First-principles data

Task: estimate the HSE06 result for rynersonite (calcium metatantalate).
Answer: B (HSE06) 135 GPa, G_HSE06 84 GPa and E (HSE06) 209 GPa